At the r2SCAN meta-GGA level, orthorhombic AlLiO$_{6}$Si$_{2}$ (P2$_{1}$2$_{1}$2) shows a volume of the conventional unit cell (Z = 2) of 255.0 Å³.

According to DFT (PBE), hexagonal Al$_{9}$CdFeMo (P$\bar{6}$m2) has a volume of the conventional unit cell (Z = 1) of 198.8 Å³.

At the HSE06 hybrid DFT level, cubic NbV (Fd$\bar{3}$m) (remark: doubtful: a missing or small moment may come from starting with too little spin, or none) shows a volume of the conventional unit cell (16 atoms) of 247.8 Å³.

According to r2SCAN+rVV10, monoclinic La$_{2}$Na$_{2}$PaSe$_{6}$ (C2/m) has a volume of the conventional unit cell of 654.5 Å³ and a number of formula units Z of 2.

At the SevenNet-l3i5 (machine-learned potential) level, CuSn (P21/m) shows a volume of the conventional unit cell (4 atoms) of 75.81 Å³.

At the r2SCAN+rVV10 level, tetragonal RbTe$_{2}$ (I4/mmm) shows a volume of the conventional unit cell (Z = 2) of 238.8 Å³.

At the r2SCAN+rVV10 level, tetragonal C$_{2}$Cu$_{4}$MnS$_{2}$ (P$\bar{4}$2m) shows a volume of the conventional unit cell (Z = 2) of 258.8 Å³ and a volume per atom of 14.38 Å³.

According to r2SCAN meta-GGA, L12 NbRh$_{3}$ has a volume of the conventional unit cell (Z = 1) of 57.84 Å³.

According to r2SCAN meta-GGA, LaAg2AlS4 (I222) has a volume of the conventional unit cell (16 atoms) of 346.2 Å³.

According to HSE06 hybrid DFT, tetragonal AuCd$_{2}$InS$_{4}$ (I$\bar{4}$2m) has a volume of the conventional unit cell of 397.9 Å³ and a number of formula units Z of 2.

According to r2SCAN+rVV10, Tb2GeBr2 (P-3m1) has a volume of the conventional unit cell of 144.3 Å³, a number of formula units Z of 1 and a volume per atom of 28.86 Å³.

According to r2SCAN meta-GGA, tetragonal GeLaSc (I4/mmm) has a volume of the conventional unit cell (12 atoms) of 311.0 Å³.

At the r2SCAN meta-GGA level, titanium nitride shows a volume of the conventional unit cell of 76.20 Å³ and a number of formula units Z of 4.

At the r2SCAN meta-GGA level, MgMnAlS4 (Imma) shows a volume of the conventional unit cell (Z = 4) of 535.9 Å³.

At the DFT (PBE) level, B1 rubidium bromide shows a volume of the conventional unit cell (8 atoms) of 345.6 Å³.

According to PBE+U, CdMoTeO6 (P-421m) has a volume of the conventional unit cell (18 atoms) of 270.5 Å³.

According to rVV10, spinel CuRh$_{2}$S$_{4}$ has a volume of the conventional unit cell (Z = 8) of 983.9 Å³.

According to PBE+D3(BJ), tetragonal arsenic pentafluoride (I4/m) (remark: doubtful) has a volume of the conventional unit cell of 164.6 Å³, a number of atoms in the cell of 12 and a volume per atom of 13.72 Å³.

According to MACE-MPA-0+D3(BJ) (machine-learned potential), cubic ClCsO$_{4}$ (F$\bar{4}$3m) has a volume of the conventional unit cell (Z = 4) of 505.2 Å³ and a volume per atom of 21.05 Å³.

According to r2SCAN meta-GGA, hexagonal Al$_{3}$Au$_{2}$PdZr$_{3}$ (P$\bar{6}$2m) has a volume of the conventional unit cell of 164.0 Å³, a number of atoms in the cell of 9 and a volume per atom of 18.22 Å³.

According to PET-MAD-S 1.6 (machine-learned potential), Hg2STe (P3m1) has a volume of the conventional unit cell (8 atoms) of 245.5 Å³.

According to r2SCAN meta-GGA, orthorhombic Al$_{2}$TaW (Cmmm) has a volume of the conventional unit cell of 127.0 Å³ and a number of formula units Z of 2.

At the r2SCAN meta-GGA level, Li3Nb2WO6 (P-1) shows a volume of the conventional unit cell (Z = 4) of 453.6 Å³.

According to DFT (PBEsol), Na8S3O (Pm-3m) has a volume of the conventional unit cell of 248.1 Å³ and a number of formula units Z of 1.

According to r2SCAN meta-GGA, hexagonal CoSb$_{6}$Te$_{2}$ (P$\bar{6}$2m) has a volume of the conventional unit cell of 244.1 Å³ and a number of atoms in the cell of 9.

At the r2SCAN+U+rVV10 level, monoclinic CrNbO$_{5}$ (C2) shows a volume of the conventional unit cell (84 atoms) of 1028 Å³.

At the PET-MAD-S 1.6 (machine-learned potential) level, La2W4SiGe3C2 (I4mm) shows a volume of the conventional unit cell of 400.5 Å³ and a number of formula units Z of 2.

At the r2SCAN+D4 level, SOF2 (P21) shows a volume of the conventional unit cell (Z = 2) of 124.4 Å³ and a volume per atom of 15.55 Å³.

At the r2SCAN meta-GGA level, monoclinic Ga$_{2}$MoSi (C2/c) shows a volume of the conventional unit cell of 2795 Å³ and a number of atoms in the cell of 160.

At the DFT (PBEsol) level, hexagonal Ru$_{3}$Sb (P6$_{3}$/mmc) shows a volume of the conventional unit cell (8 atoms) of 118.9 Å³.

According to r2SCAN meta-GGA, MgIn2S4 (Imma) has a volume of the conventional unit cell (Z = 4) of 623.0 Å³.

According to DFT (PBEsol), rhombohedral aluminum chloride (R$\bar{3}$c) has a volume of the conventional unit cell (hexagonal axes, Z = 6) of 479.9 Å³ and a volume per atom of 20.00 Å³.